In3Ni2Ti3 (P-62m, #189) was studied in r2SCAN meta-GGA, where its resistivity times mean free path along worst axis equals 35.8 ×10⁻¹⁶ Ω m² and its spin polarisation of current equals -32 %.
In8RuY2 (P4/mmm, #123) was studied in r2SCAN meta-GGA, where its resistivity times mean free path along worst axis equals 28.9 ×10⁻¹⁶ Ω m².
Within r2SCAN meta-GGA, La2PdZn3 (Fmmm, #69) is found to have a resistivity times mean free path along worst axis of 18.1 ×10⁻¹⁶ Ω m².
Zr2TiIr2 (Immm) was studied in r2SCAN meta-GGA, where its resistivity times mean free path along worst axis equals 12.6 ×10⁻¹⁶ Ω m².
Within r2SCAN meta-GGA, Mn2Rh3Si (Cmmm, #65) is found to have a resistivity times mean free path along worst axis of 30.5 ×10⁻¹⁶ Ω m² and a spin polarisation of current of 23 %.
BaLaMnSe4 (Cmcm, #63) was studied in r²SCAN+rVV10, where its resistivity times mean free path along worst axis equals 197 ×10⁻¹⁶ Ω m² and its spin polarisation of current equals 100 %.
GaIn6 (C2/m, #12) was studied in r2SCAN meta-GGA, where its resistivity times mean free path along worst axis equals 9.23 ×10⁻¹⁶ Ω m².
Within r2SCAN meta-GGA, Au4InP10 (R3m, #160) is found to have a resistivity times mean free path along worst axis of 93.4 ×10⁻¹⁶ Ω m².